r2SCAN predicts that MgRh3In2 (P4/mmm) has a CIELAB lightness L* of 78, an a* value of 0.00, a CIE b* of 3 and a chroma (C*_ab) of 3.
r2SCAN+rVV10 predicts that a film of rhombohedral GeSb2Te4(0001) on tetragonal HfO2(101) has an interface separation energy of 0.33 J m-2, a minimum interfacial distance of 3.23 Å and a potential step due to the interface dipole of -0.16 eV.
r2SCAN predicts that Sr2RhPtSn4 (Amm2) has a distance between the nearest rhodium and tin atoms of 2.74 Å, a distance between the nearest platinum and tin atoms of 2.78 Å, a distance between the nearest strontium and rhodium atoms of 3.21 Å and a distance between the nearest strontium and platinum atoms of 3.23 Å.
r2SCAN predicts that GeTa2O6 (Cc) (remark: signs depend on the cell's orientation) has a piezoelectric strain coefficient d11 of 3.0 pC/N, a piezoelectric strain coefficient d12 of 0.0 pC/N, a piezoelectric strain coefficient d13 of 1.7 pC/N, a piezoelectric strain coefficient d15 of 4.8 pC/N, a piezoelectric strain coefficient d24 of 8.6 pC/N and a piezoelectric strain coefficient d26 of 0.6 pC/N.